r2SCAN shifted to the HSE06 gap gives monoclinic Mg3H5F in P2/m a 589 nm refractive index for polarization 43° off the c-axis of 1.74, a refractive index at 589 nm in a direction 44° from the a axis of 1.79 and a refractive index along the b axis at 589 nm of 1.80.

r2SCAN meta-GGA predicts that orthorhombic Y5GeSe4 in Immm has an electric field gradient V_zz at Ge of 2.86 ×10²¹ V/m², an EFG asymmetry parameter η at the Ge site of 0.55, an absolute value of eQV_zz/h at the germanium nucleus of 13.6 MHz and a Ge NQR frequency ν_NQR (highest line) of 2.21 MHz.

r2SCAN meta-GGA predicts that orthorhombic ErOsB2 in Pnma has a shortest B–B bond length of 1.77 Å, a nearest-neighbour bond length d(Os–B) of 2.23 Å and a nearest-neighbour bond length d(Er–B) of 2.58 Å.

r2SCAN meta-GGA gives orthorhombic La2Ni2Al in Cmmm an absolute value of eQV_zz/h at the nickel nucleus of 23.6 MHz, a Ni NQR frequency ν_NQR (highest line) of 12.8 MHz, an electric field gradient V_zz at Al of -2.09 ×10²¹ V/m², an EFG asymmetry parameter η at the Al site of 0.17, an absolute value of eQV_zz/h at the aluminum nucleus of 7.42 MHz and an Al NQR frequency ν_NQR (highest line) of 2.21 MHz.

r2SCAN+U gives triclinic MgZnNiMnTi4O12 in P1 a distance to the convex hull of 12 meV per atom and a ρ_calc of 4.68 g/cm3.

r2SCAN+rVV10 gives triclinic C13H9AlBCl6N in P-1 an average volume per atom of 13.8 Å3/atom.

r2SCAN meta-GGA gives the (100) surface of orthorhombic YPdSi2 in Pnma (terminated by half a plane of Pd over Y) an azimuthally averaged tensile surface stress of -0.6 N/m.

r2SCAN meta-GGA gives orthorhombic WOs2Ir in Cmcm a net magnetization of 0.00 μB per atom.